Simulation summary

With r2SCAN+U, we obtain for cesium calcium plutonium fluoride (CsCaPuF6) (space group Imma, #74) a cell volume per atom of 23.5 A^3/atom.

With r2SCAN+rVV10, we obtain for non-crystalline 83.5In2O3-16.5ZnO (mol%) (remark: a learned potential made the glass) a material density of 6.862 g cm⁻³, a Young's modulus E of 110.396 GPa, a mean coordination of the cations of 5.560, a bond length (mean) of 2.153 angstrom and a formation energy of -1.766 eV per atom.

With DFT-r2SCAN, we obtain for sodium thallium platinum oxide (NaTlPtO4) (space group Imma, #74) a mean atoms-in-molecules (AIM) charge on Na of 0.89 e, a mean atoms-in-molecules (AIM) charge on Tl of 1.50 e, a mean atoms-in-molecules (AIM) charge on Pt of 1.62 e and a mean atoms-in-molecules (AIM) charge on O of -1.00 e.

Calculations on scandium indium antimonide (Sc2InSb) (space group I-4m2, #119) with DFT-r2SCAN yield a Sb NQCC (absolute value) of 293 MHz and a frequency of the uppermost Sb NQR line of 87.8 MHz.

With DFT-r2SCAN, we obtain for strontium iridium oxide (SrIrO3) (space group R-3c, #167) an interband part of Im ε(ω) at a photon energy of 0.5 eV of 22, an interband part of Im ε(ω) at a photon energy of 0.75 eV of 5.3, an interband part of Im ε(ω) at a photon energy of 1 eV of 1.8, an interband part of Im ε(ω) at a photon energy of 1.25 eV of 1.0, an interband part of Im ε(ω) at a photon energy of 1.5 eV of 3.3 and an interband part of Im ε(ω) at a photon energy of 2 eV of 8.6.

Calculations on praseodymium ruthenium phosphide (Pr5Ru19P12) (space group P-62m, #189) with DFT-r2SCAN yield a mean Bader atomic volume of praseodymium of 17.7 Å3, a mean Bader atomic volume of ruthenium of 15.5 Å3 and a mean Bader atomic volume of phosphorus of 13.9 Å3.

Calculations on barium strontium oxide (BaSr3O4) (space group Cmmm, #65) (temp. 300 K) with DFT-r2SCAN yield a third-order anharmonic force in classically sampled thermal configurations as a percent of the harmonic force of 16, a four-phonon percentage of the total scattering rate of heat-carrying phonons of 12 and a percentage of lattice thermal conductivity from wave-like tunnelling of 7.

Calculations on Hf6ZrIn (space group Amm2) with DFT-r2SCAN yield a Hf 5d electron count per atom (filled states) of 3.0, a Hf 5d-band center vs. EF (occupied states) of -1.51 eV, a Zr 4d electron count per atom (filled states) of 3.1, a Zr 4d-band center vs. EF (occupied states) of -1.44 eV, an In 5s electron count per atom (filled states) of 1.1 and an In 5s-band center vs. EF (occupied states) of -6.32 eV.